First-principles data

interface of ZnSe with Zn₀.₆₈₇₅Cd₀.₃₁₂₅S₀.₇₅Se₀.₂₅, (110) orientation, at the in-plane lattice constant of ZnSe by HSE06 + SOC => electron barrier from the first layer into the second -0.292 eV, hole barrier from the first layer into the second 0.391 eV, theoretical first layer's gap 2.323 eV, theoretical second layer's gap 2.422 eV
interface of Cd₀.₉₃₇₅Mg₀.₀₆₂₅Te with InSb, (110) orientation, at the in-plane lattice constant of In₀.₇₅Al₀.₂₅Sb by HSE06 + SOC (remark: this method failed a lab check: barrier for electrons) => electron barrier from the first layer into the second -0.423 eV